Calculated properties

Sr$_{4}$AlNbO$_{8}$ in P2$_{1}$/c, V$_{\mathrm{Sr}}$, at (0.36, 0.72, 0.79) on a 4e lattice site
functional: r²SCAN with HSE06 band edges
remark: further charges may be stable
no. of unpaired electrons for defect charge +2: 0.00
no. of unpaired electrons for defect charge -1: 1
no. of unpaired electrons for defect charge -2: 0.00

Gd10S19 in P42/n
functional: r²SCAN
shortest S–S bond length: 2.15 Å
distance between the nearest gadolinium and sulfur atoms: 2.80 Å

Sr$_{2}$GaRhO$_{5}$ in Cmc2$_{1}$
functional: r²SCAN
effective mass of holes in the a direction: 2.7 m₀
hole effective mass along c: 9.1 m₀
effective hole mass parallel to b: 18 m₀

BaSnVF$_{6}$ in P1
functional: HSE
calculated E$_{g}$: 3.01 eV